compound & space group & functional & result \\
\hline
Ca2PdSi & P21/m & r²SCAN & resistivity times mean free path along worst axis 156 ×10⁻¹⁶ Ω m² \\
Nb₃CSe₃ & P2₁/m & r²SCAN & resistivity times mean free path along worst axis 72.0 ×10⁻¹⁶ Ω m² \\
NbPt₂ & Immm & r²SCAN & resistivity times mean free path along worst axis 23.8 ×10⁻¹⁶ Ω m² \\
LaNiCuSi₂ & I4̄m2 & r²SCAN & resistivity times mean free path along worst axis 14.0 ×10⁻¹⁶ Ω m² \\
Ti₂ZnAl₃ & Cmmm & r²SCAN & resistivity times mean free path along worst axis 17.5 ×10⁻¹⁶ Ω m² \\
Ti2NbSi & P4/mmm & r²SCAN & resistivity times mean free path along worst axis 12.2 ×10⁻¹⁶ Ω m² \\
LiNb2B6 & P6/mmm & r²SCAN & resistivity times mean free path along worst axis 17.8 ×10⁻¹⁶ Ω m² \\
Ca2Pt3GaAl4 & P-4m2 & r²SCAN & resistivity times mean free path along worst axis 28.0 ×10⁻¹⁶ Ω m² \\
La₂Ni₄AgP₃ & P4̄m2 & r²SCAN & resistivity times mean free path along worst axis 50.5 ×10⁻¹⁶ Ω m² \\
Ti₂PdCu & I4/mmm & r²SCAN & resistivity times mean free path along worst axis 8.89 ×10⁻¹⁶ Ω m² \\
Sr₅P₉ & Fdd2 & r²SCAN & resistivity times mean free path along worst axis 190 ×10⁻¹⁶ Ω m² \\
Cu₄Si & I4/m & r²SCAN & resistivity times mean free path along worst axis 9.31 ×10⁻¹⁶ Ω m² \\
V₁₂As₇ & P6̄ & r²SCAN & resistivity times mean free path along worst axis 74.8 ×10⁻¹⁶ Ω m²; spin polarisation of current 43 % \\
TaFeRuIr & Pmmm & r²SCAN & resistivity times mean free path along worst axis 13.9 ×10⁻¹⁶ Ω m² \\
Tb₃Ni₁₃B₂ & P6/mmm & r²SCAN & resistivity times mean free path along worst axis 21.4 ×10⁻¹⁶ Ω m² \\
LaFe₂C₂ & Fddd & r²SCAN & resistivity times mean free path along worst axis 38.4 ×10⁻¹⁶ Ω m² \\
CaZrIr₂Al & I4̄m2 & r²SCAN & resistivity times mean free path along worst axis 21.2 ×10⁻¹⁶ Ω m² \\